| formula | symmetry | system | theory | remark | result |
|---|---|---|---|---|---|
| BaSrSn<sub>2</sub>Sb | Imm2 | - | r²SCAN+rVV10 | - | DOS(E<sub>F</sub>) 0.36 per eV per atom |
| CrFe<sub>2</sub>As<sub>6</sub> | P2/m | - | r2SCAN meta-GGA | - | average Bader volume per Cr atom 10.8 Å3; average Bader volume per Fe atom 10.9 Å3; average Bader volume per As atom 18.6 Å3 |
| C6H6NO8PrS | No. 2 | - | r²SCAN+rVV10 | without LO-TO splitting | highest-frequency Γ mode without LO–TO splitting 3496 cm-1 |
| β-Ca<sub>3</sub>Al<sub>2</sub>N<sub>4</sub> | - | aluminum vacancy defect (Vac<sub>Al</sub>) | HSE06 hybrid DFT | - | (+3/+2) thermodynamic transition level above the valence band edge 0.70 eV; (+3/+2) thermodynamic transition level below the conduction band edge 3.04 eV; (0/−2) thermodynamic transition level above the valence band edge 1.12 eV; (0/−2) thermodynamic transition level below the conduction band edge 2.62 eV; (−2/−3) thermodynamic transition level above the valence band edge 1.33 eV; (−2/−3) thermodynamic transition level below the conduction band edge 2.42 eV |